Calculated properties

Formula & Symmetry & Case & Functional & Remark & Result \\
\hline
CuNi$_{2}$Ti(010) & Pmmn & 2 Ni termination above TiCu & r2SCAN meta-GGA & - & work function 4.5 eV \\
AuNiSr$_{2}$As$_{2}$ & P-6m2 & - & r2SCAN meta-GGA & - & quadrupole coupling size (Ni) 5.12 MHz; highest NQR line (Ni) 2.56 MHz \\
Ag$_{2}$Se$_{3}$ & R-3m & - & rVV10 & - & lowest optical phonon at the zone centre (negative if imaginary) -53.52 cm⁻¹ \\
NiMn$_{2}$Cr & Fm-3m & - & DFT (PBEsol) & doubtful & bulk modulus 180 GPa \\